First-principles data

| formula | space group | system | functional | remark | result |
|---|---|---|---|---|---|
| Sc6Ni5Ge | #71 | - | r²SCAN | - | real part of the dielectric constant at a wavelength of 633 nm 2.0; imaginary part of the dielectric constant at a wavelength of 633 nm 7.8 |
| Na4SeS3 | P3m1 | - | GGA-PBEsol | - | compression modulus 26 GPa |
| Mg4Pt15Sn | P4/mmm | - | r²SCAN | - | E_f -0.6 eV atom⁻¹ |
| Lu3Al5O12 | #230 | oxygen vacancy | r²SCAN with HSE06 band edges | further charges may be stable | (+/2+) double donor level above the valence band 3.43 eV; (+/2+) double donor level below the conduction band 3.20 eV; (0/+) donor level above the valence band 3.93 eV; (0/+) donor level below the conduction band 2.71 eV |
| Sc2Ti4Al3C3 | #15 | - | r²SCAN | metallic, and in good metals electrons carry most of the heat | K/μ 1.28; compressional wave velocity 8.36 km s⁻¹; vt 5.17 km s⁻¹; vm 5.70 km s⁻¹; Debye temperature 693 K; minimum lattice thermal conductivity 1.7 W/m-K |
| NaCm2F8 | #12 | - | HSE06 | - | calculated single-spin-channel band gap 7.60 eV |
| Ga1.875As0.125O3 | #12 | randomly substituted solid solution | r²SCAN | - | alloy mixing energy E_mix 27.9 meV per atom; enthalpic interaction parameter 1.191 eV per shared site; theoretical density 5.83 g cm⁻³; unit-cell volume increase over the Vegard value -1.2 % |
| Hf2TiNbO | #123 | - | r²SCAN | - | shear modulus 72.9 GPa; elastic modulus 190 GPa; Poisson's ratio σ 0.31; theoretical density 10.4 g cm⁻³; bulk modulus 163 GPa |
| orthorhombic CaTiO3 | Pnma | Er on Ca's site, in the growth that favours it most | r²SCAN with HSE06 band edges | further charges may be stable; By its imaginary polar vibration the perfect crystal would distort at 0 K, and these numbers are for the undistorted form | charge-state +1 formation energy (EF at the VB maximum) -3.83 eV; charge-state 0 formation energy (EF at the VB maximum) 0.09 eV |
| Ga2GeTe | #122 | - | r²SCAN+rVV10 | - | ΔE_hull 0.0 meV per atom; atomization energy per atom 3.38 eV atom⁻¹; theoretical density 5.39 g cm⁻³; spin-orbit-corrected formation energy per atom -0.221 eV atom⁻¹ |
| PaHSeCl | #160 | - | r²SCAN+rVV10 | - | absorptive part of the interband relative permittivity at 3 eV 4.2; absorptive part of the interband relative permittivity at 5 eV 2.2 |
| U2Ni2Sn | #127 | - | r²SCAN | - | largest local spin moment inside an integration sphere 2.00 μB; energy of the most stable non-altermagnetic spin configuration with respect to the most stable altermagnetic one -5.4 meV per magnetic atom |
| Ge4S2SeTe | #12 | - | r²SCAN | - | theoretical density 5.297 g cm⁻³; mean nearest-neighbour distance 2.725 Å; lattice constant a 13.14 Å; length of lattice vector b 3.967 Å; length of lattice vector c 6.845 Å; β angle of the conventional unit cell 99.63 ° |
| NbSeTe | - | ultrathin sheet | r²SCAN+D3(BJ) | - | electronic DOS in a window of about ±0.2 eV centered on the Fermi energy 0.996 states/eV per atom |
| BaZn | #63 | - | r²SCAN | - | theoretical density 4.83 g cm⁻³ |
| Li4Ca(BO3)2 | #58 | - | r²SCAN | - | second-order elastic constant C44 28.1 GPa; second-order elastic constant C55 33.5 GPa; second-order elastic constant C66 65.0 GPa |
| KLaS2 | #166 | interstitial lanthanum | HSE06 | - | (-/0) acceptor level above the valence band 3.38 eV; (-/0) acceptor level below the conduction band 0.11 eV |
| Al6MoO12 | R-3 | - | GGA-PBEsol | - | mean atomic volume 9 A^3/atom |
| Ti5WMn4 | P4/mmm | - | r²SCAN | - | theoretical density 7.06 g cm⁻³ |
| Be9O6N2 | #194 | - | GGA-PBEsol | - | shear modulus 160 GPa; elastic modulus 384 GPa |
| NiAs-type ScTe | #194 | Sn at infinite dilution | r²SCAN+rVV10 | it replaces Te; with a chemical potential of -2.6 eV for the replaced atom | impurity solution energy relative to its pure element -1.55 eV |
| Nb2TiZr2N5 | #160 | - | r²SCAN | - | mean atomic volume 11 A^3/atom |
| Pt4Cu5 | #139 | - | MACE-MPA-0 (machine-learned potential) | - | mean atomic volume 14 A^3/atom |
| K3Bi(10-10) covered by cubic ZrO2(111), lattice match 2 | - | - | r²SCAN+rVV10 | - | ideal work of separation 0.240 J/m²; minimum distance across the interface d_min 2.88 Å; interface dipole Δ 0.963 eV |